Simulation summary

compound & space group & system & theory & remark & result \\
\hline
YAg3Te3 & R-3 & holes & HSE06 + spin-orbit coupling & - & peak τ-scaled power factor σS²/τ at room temperature under the constraint abs(S) ≥ 100 μV K⁻¹ 2.0 ×10¹⁰ W/(m K² s) \\
lithium scandium oxide & I4$_{1}$/amd, No. 141 & electron transport & r²SCAN + spin-orbit coupling & - & peak τ-scaled power factor σS²/τ at room temperature under the constraint abs(S) ≥ 100 μV K⁻¹ 4.6 ×10¹⁰ W/(m K² s); peak τ-scaled power factor σS²/τ at 600 K under the constraint abs(S) ≥ 100 μV K⁻¹ 21 ×10¹⁰ W/(m K² s) \\
Cu$_{2}$InAlTe$_{4}$ (copper indium aluminum telluride) & I$\bar{4}$, No. 82 & electron transport & r²SCAN + spin-orbit coupling & The undoped crystal's own electrons and holes change the coefficient by 10 μV/K or more up to 10¹⁸ per cm³ at 900 K, and the second set's often at heavier doping and lower temperature too. Those values hang on the gap, and on giving electrons and holes the same relaxation time. r2SCAN usually makes a gap too narrow. HSE06 gives these bands a gap of 1.34 eV & peak τ-scaled power factor σS²/τ at room temperature 6.4 ×10¹⁰ W/(m K² s); peak τ-scaled power factor σS²/τ at 600 K 21 ×10¹⁰ W/(m K² s); peak τ-scaled power factor σS²/τ at 900 K 36 ×10¹⁰ W/(m K² s) \\
zirconium pentatelluride & Cmcm, No. 63 & electron transport & HSE06 + spin-orbit coupling & - & peak τ-scaled power factor σS²/τ at 600 K 110 ×10¹⁰ W/(m K² s); peak τ-scaled power factor σS²/τ at 900 K 160 ×10¹⁰ W/(m K² s) \\
Na$_{2}$S$_{4}$O$_{6}$·2H$_{2}$O & C2, No. 5 & positive charge carriers (holes) & HSE06 + spin-orbit coupling & - & peak τ-scaled power factor σS²/τ at room temperature 15 ×10¹⁰ W/(m K² s); peak τ-scaled power factor σS²/τ at 600 K 20 ×10¹⁰ W/(m K² s); peak τ-scaled power factor σS²/τ at 900 K 22 ×10¹⁰ W/(m K² s) \\